[DFT-r2SCAN] Mg3Hf2TaN6 in C2/m: real part ε_1 of the complex permittivity for 633 nm light = 4.2, optical dielectric constant (imaginary part, 633 nm) = 0.41
[DFT-r2SCAN] AgAu8Ga2 in C2/m: real part ε_1 of the complex permittivity for 633 nm light = -19, optical dielectric constant (imaginary part, 633 nm) = 13
[DFT-r2SCAN] YNiGaAl3 in Cmcm: real part ε_1 of the complex permittivity for 633 nm light = -0.95, optical dielectric constant (imaginary part, 633 nm) = 24
[DFT-r2SCAN] Hf2Rh3In in P4/mmm: real part ε_1 of the complex permittivity for 633 nm light = 4.0, optical dielectric constant (imaginary part, 633 nm) = 15